r²SCAN gives MgHfPt2Sb2 (#122) an energy above hull of 0.0 meV/atom, a cohesive energy of 5.05 eV/atom, a states at Fermi level of 0.002 per eV per atom, an unenhanced Sommerfeld coefficient of 0.024 mJ/(mol K²), a density of 10.91 g/cm³ and a formation energy with spin-orbit coupling of -0.949 eV/atom.
r²SCAN gives Zr2CuGe4 (#63) an energy above hull of 0.0 meV/atom, a cohesive energy of 4.96 eV/atom, a states at Fermi level of 0.27 per eV per atom, an unenhanced Sommerfeld coefficient of 4.55 mJ/(mol K²) and a density of 7.39 g/cm³.
r²SCAN gives Rh3InGe2 (#194) an energy above hull of 52 meV/atom, a cohesive energy of 4.90 eV/atom, a states at Fermi level of 0.27 per eV per atom, an unenhanced Sommerfeld coefficient of 3.78 mJ/(mol K²) and a density of 10.06 g/cm³.
r²SCAN gives W4Ir5Ga (#123) an energy above hull of 13 meV/atom, a cohesive energy of 7.36 eV/atom, a states at Fermi level of 0.35 per eV per atom, an unenhanced Sommerfeld coefficient of 8.3 mJ/(mol K²), a density of 19.99 g/cm³ and a formation energy with spin-orbit coupling of -0.315 eV/atom.
r2SCAN+rVV10 gives Cs3Ag2HgCl9 (#164) an energy above hull of 7 meV/atom, a cohesive energy of 2.85 eV/atom, a states at Fermi level of 0.22 per eV per atom, an unenhanced Sommerfeld coefficient of 7.8 mJ/(mol K²), a density of 4.58 g/cm³ and a formation energy with spin-orbit coupling of -1.435 eV/atom.
r²SCAN predicts that Cr6CN3 (#146) has an energy above hull of 189 meV/atom, a cohesive energy of 4.62 eV/atom, a states at Fermi level of 0.42 per eV per atom, an unenhanced Sommerfeld coefficient of 9.9 mJ/(mol K²) and a density of 6.27 g/cm³.
Experiment gives TbS (Fm-3m) a density of 7.56 g/cm³ (NaCl type). r²SCAN predicts that NaCl-type TbS has an energy above hull of 0.0 meV/atom, a states at Fermi level of 0.42 per eV per atom, an unenhanced Sommerfeld coefficient of 2.00 mJ/(mol K²) and a density of 7.47 g/cm³.
r²SCAN predicts that Na3MnZr2Se6 (#12) has an energy above hull of 15 meV/atom, a cohesive energy of 4.18 eV/atom, a states at Fermi level of 0.30 per eV per atom, an unenhanced Sommerfeld coefficient of 8.4 mJ/(mol K²) and a density of 4.73 g/cm³.